DFT results

- GaP in F-43m, cubic, diffusion of interstitial Co, zinc-blende, neutral charge state, unpaired electrons: 1: HSE06 hybrid DFT (remark: The search reached its limit of time before it had tried every likely hop, so a lower path is likelier than usual) energy barrier for three-dimensional migration 0.36 eV
- MgO in Fm-3m, cubic, diffusion of interstitial H, rock-salt, 1+ charge state: HSE06 hybrid DFT energy barrier for three-dimensional migration 0.36 eV
- Y3Al5O12, diffusion of interstitial C, garnet, 4+ charge state: CCSD(T) embedded in RPA+ (remark: this method missed its lab check) migration barrier in all three dimensions 2.19 eV
- BN in F-43m, Zn migration by the vacancy mechanism, zinc-blende, on B's site, paired with a vacancy of B, charge -4: r2SCAN meta-GGA (remark: The guest and the vacancy have formal charges of one sign, so they may repel, and be kept together only by the definition) energy barrier for three-dimensional migration 3.28 eV, highest transition state energy for dopant hopping 1.41 eV
- Si, Sn migration by the interstitial mechanism, diamond-cubic, charge +2: CCSD(T) embedded in RPA+ (remark: In earlier runs, with structures that HSE06 relaxed itself, its barrier was 1.37 eV, so r2SCAN's may not suit this or the later methods; The program warned of gap_may_close) migration barrier in all three dimensions 1.13 eV
- HfO2, diffusion of the W_Hf-V_Hf complex, monoclinic, 2- charge state: r2SCAN meta-GGA (remark: The r2SCAN search in the smaller supercell gave a path whose top lies 0.2 eV above this path's highest saddle in that same cell; this method missed its lab check) E_mig for diffusion along [0 0 1] 3.30 eV
- SrO, O migration by the vacancy mechanism, rock-salt, charge +2: r2SCAN meta-GGA (remark: not checked against measurements) single-hop diffusion barrier at the shortest hop distance of 3.65 Å 1.58 eV
- Al2O3, diffusion of interstitial H, corundum, 1- charge state: RPA+ on r²SCAN's orbitals (remark: this method missed its lab check) migration barrier in all three dimensions 1.49 eV
- WSe2, diffusion of interstitial Co, bulk 2H, 1+ charge state, unpaired electrons: 2: r2SCAN meta-GGA (remark: this method missed its lab check) activation energy for migration in the (0 0 1) plane 0.59 eV
- AlAs, diffusion of interstitial K, zinc-blende, 1+ charge state: RPA+ on r²SCAN's orbitals migration barrier in all three dimensions 1.33 eV
- SiC, diffusion of the O_C-V_C complex, 3C, 2+ charge state: HSE06 hybrid DFT (remark: r2SCAN's value in the smaller cell, where this and the later corrections are taken, differs from the larger cell's by 0.21 eV; this method missed its lab check) migration barrier in all three dimensions 5.14 eV
- β-ZnP2 in P21/c, Zn migration by the vacancy mechanism, charge: 2, path: the easiest: HSE06 on a learned potential's paths migration energy 1.58 eV
- ordered Hf0.5Zr0.5O2 in Pc, monoclinic, diffusion of interstitial S, ordered ferroelectric, 2- charge state: HSE06 hybrid DFT (remark: In r2SCAN a form with the displaced host atom further from the guest, or the host further rearranged, lies up to 0.2 eV below the lowest compact form) (0 1 0) in-plane migration barrier 1.27 eV
- ZnS, diffusion of interstitial Cu, zinc-blende, 1+ charge state: RPA+ on r²SCAN's orbitals (remark: this method missed its lab check) migration barrier in all three dimensions 0.46 eV
- Y2O3, diffusion of interstitial Ti, bixbyite, 4+ charge state: RPA+ on r²SCAN's orbitals (remark: r2SCAN's barrier changed by -0.51 eV from the smaller supercell to the larger, so it may not be converged in the cell's size; this method missed its lab check) migration barrier in all three dimensions 1.86 eV
- Ga2O3, diffusion of interstitial C, β-phase, neutral charge state: CCSD(T) embedded in RPA+ (remark: this method missed its lab check) E_mig for diffusion along [0 1 0] 1.86 eV